Calculated properties

Calculations on Pd$_4$Zr$_3$P$_4$ in I$\bar{4}$2m, #121 with PET-MAD-S 1.6 (machine-learned potential) yield a formation energy of -0.93 eV per atom.
Calculations on Ba2Ni2Cu in Cmce with r2SCAN yield a volume per atom of 22.9 Å3/atom.